Simulation summary

Crystal; Symmetry; Functional; Remark; Result
La3Cd5Zn; P-62m; DFT (r2SCAN); the magnetic order is undecided; magnetic moment 0.41 μB/formula unit
KLi6WO6; R-3m; DFT (r2SCAN); the magnetic order is undecided; magnetic moment per formula unit 1.00 μB
LuFeNO; P4/mmm; OFR2; another spin order may be lower; total magnetic moment 3.94 μB/formula unit
YPtRh2O6; Cmmm; DFT (r2SCAN); the magnetic order is undecided; magnetic moment per formula unit 0.59 μB
Hf2TiSe4; C2/m; r2SCAN+rVV10; -; magnetic moment 0.00 μB per formula unit
L12 CrPt3; Pm-3m; rSCAN; -; magnetic moment per formula unit 3.11 μB
CoNi3; I4/mmm; DFT-PBEsol; -; magnetic moment 3.62 μB/formula unit
Ba2ZnSi3; Imm2; r2SCAN+rVV10; -; total magnetic moment per formula unit 0.00 μB
HfCo3; Cmcm; DFT (r2SCAN); -; net moment per formula unit 3.27 μB
Mn2PbSn2; Cmce; DFT-PBE; another spin order may be lower; total spin moment 6.31 μB/formula unit
CeThSb2; R-3m; DFT (r2SCAN); the magnetic order is undecided; total magnetic moment per formula unit 0.00 μB
Ag18Bi5WSe18; P1; r2SCAN+rVV10; -; M_tot 3.00 μB per formula unit